Computed values

According to RPBE against the same structure, magnesium hydroxide (space group Fdd2) (compare: structure) has an energy in RPBE above the lower structure in its try's report of 66 meV per atom.